Simulation summary

compound	symmetry	theory	result
Li2Mg3Te4	P-43m	HSEsol	unit cell volume 267.8 Å³; number of formula units Z 1
Ti4ZnSiC2	P-6m2	PBEsol	unit cell volume 104.1 Å³; number of atoms in the cell 8
CaPbSn2Te4	Cmmm	r²SCAN	unit cell volume 532.2 Å³; number of atoms in the cell 16
Pd2Cu2Au5In3	P4/mmm	r²SCAN	unit cell volume (12 atoms) 202.8 Å³
CdClI	P3m1	LDA	unit cell volume 80.75 Å³; number of atoms in the cell 3; volume per atom 26.92 Å³
Y2Fe3Al9	C2/c	r²SCAN	unit cell volume 908.3 Å³; number of formula units Z 4
CaZnO2	P-6m2	MACE-MPA-0 (machine-learned potential)	unit cell volume (4 atoms) 57.38 Å³
NiMn3O8·4H2O	P-1	r²SCAN+rVV10	unit cell volume (Z = 1) 228.0 Å³; volume per atom 9.500 Å³
LaYCo2C2	P42/mcm	r²SCAN	unit cell volume (12 atoms) 197.2 Å³; volume per atom 16.43 Å³
ScIn	P4/mmm	r²SCAN	unit cell volume (2 atoms) 44.56 Å³
nickel trialuminide (NiAl3)	R-3m	MEAM (force field)	unit cell volume (hexagonal axes) 176.2 Å³; number of formula units Z 3
Zn3In2S6	P3m1	PBEsol	unit cell volume (11 atoms) 232.1 Å³
Li2YSbS4	I-4m2	MACE-MPA-0 (machine-learned potential)	unit cell volume 329.6 Å³; number of formula units Z 2; volume per atom 20.60 Å³
TaNbPd2	P4/mmm	r²SCAN	unit cell volume (4 atoms) 64.28 Å³
Ti2Co2Al	Immm	HSE06	unit cell volume (Z = 2) 134.1 Å³
Sb2OSTe	C2/m	r²SCAN+D3(BJ)	unit cell volume (Z = 4) 493.7 Å³
KNa4SbO5	C2/m	r²SCAN	unit cell volume (Z = 2) 327.1 Å³; volume per atom 14.87 Å³
Y2Pt3Ga5	Cmc21	r²SCAN	unit cell volume 718.0 Å³; number of formula units Z 4; volume per atom 17.95 Å³
HfPtNiZn	Imm2	SG4	unit cell volume 118.4 Å³; number of formula units Z 2
Y2Fe2CSi2	C2/m	r²SCAN+SOC	unit cell volume (Z = 2) 214.2 Å³
Mn24Al5	I-43m	r²SCAN	unit cell volume (Z = 2) 784.7 Å³
CaYZnSbO6	Pc	r²SCAN+rVV10	unit cell volume (20 atoms) 235.6 Å³; volume per atom 11.78 Å³
Ti5Ir3	Im-3m	PBEsol	unit cell volume (Z = 2) 234.8 Å³
Ca2Zn15Al2	R-3m	r²SCAN	unit cell volume (hexagonal axes) 909.7 Å³; number of formula units Z 3; volume per atom 15.96 Å³